Computed values

Crystal & Space group & Theory & Calculated VBM–CBM gap [eV] \\
\hline
CdInSbSe & R3m & hybrid DFT (HSE06) & 0.4 \\
beta-mercury(II) chromate & - & hybrid DFT (HSE06) & 2.7 \\
LiGa4I5 & I4 & hybrid DFT (HSE06) & 2.2 \\
FeSeO4 & Pmn21 & hybrid DFT (HSE06) & 2.8 \\